formula & space group & case & functional & remark & result \\
\hline
Rb4PdSi2O7 & P-1, #2 & - & r²SCAN & - & hole mass along an axis tilted 2° from [111] 3.5 mₑ \\
ZnBe3Te4 & P-43m, #215 & - & r²SCAN & - & G 36.6 GPa; elastic modulus (E) 90.3 GPa; Poisson's ratio (μ) 0.23; calculated density 5.19 g cm⁻³; inverse volume compressibility 56.6 GPa; universal anisotropic index 0.36 \\
PdV2O6 & C2/c & at 300 K & r²SCAN & - & median MFP of heat-carrying phonons 9.0 nm; median speed of heat-carrying phonons 2.7 km s⁻¹; median phonon scattering time for heat-carrying modes 3.5 ps \\
Hf2NbIn & P4/mmm, #123 & (1 0 0) surface plane, terminated by a half-occupied layer of Hf over NbIn & r²SCAN & - & Δz of surface Hf (positive away from the slab center) -0.31 angstrom \\
CaTiSiO5 & C2/c, #15 & Ti(Ca) & r²SCAN with HSE06 band edges & further charges may be stable & number of singly occupied orbitals in the +2 charge state 0.00; number of singly occupied orbitals in the +1 charge state 1; number of singly occupied orbitals in the 0 charge state 2 \\
AsF4 & P1, #1 & at 4.5 GPa & LDA & - & calculated energy gap 4.11 eV \\
Cu2IrGa & P4/mmm, #123 & - & r²SCAN & - & G 83.0 GPa; elastic modulus (E) 219 GPa; Poisson's ratio (μ) 0.32; calculated density 12.6 g cm⁻³; inverse volume compressibility 201 GPa; universal anisotropic index 0.60 \\
KNaNdTaO5 & P4/nmm, #129 & W(Ta) & r²SCAN with HSE06 band edges & - & number of singly occupied orbitals in the +1 charge state 0.00; number of singly occupied orbitals in the 0 charge state 1 \\
MnCo2Ge & Fm-3m & Ir substituting for Mn, 1 in 8 & PBEsol & - & density of states within about 0.4 eV of the Fermi energy 0.508 states/eV per atom; spin polarization near the Fermi level 29.34 %; M_tot per cell 38.01 Bohr magnetons; highest spin magnetic moment among all atomic sites 3.007 Bohr magnetons \\
Ti5Nb2Au & I4/mmm, #139 & - & r²SCAN & metallic, and in good metals electrons carry most of the heat & B/G 3.59; speed of sound (longitudinal) 4.93 km s⁻¹; transverse elastic wave velocity vt 2.22 km s⁻¹; mean sound speed 2.51 km s⁻¹; Debye temperature θD 290 K; minimum lattice thermal conductivity κ_min 0.79 W/mK \\
Au2GeBi2 & P-1, #2 & - & r²SCAN & - & DOS at the Fermi level 0.39 per eV per atom \\
SrSeO3 & P1 & - & r²SCAN & - & me* 4.80 mₑ \\